ordered Ag₃In₀.₈Al₀.₂ (P4/mmm, #123) by DFT (r2SCAN) => convex hull distance ΔE_hull 20 meV/atom, cohesive energy per atom 2.85 eV atom⁻¹, Fermi-level density of states 0.26 per eV per atom, bare Sommerfeld coefficient 2.48 mJ/(mol K²), density 9.70 g/cm³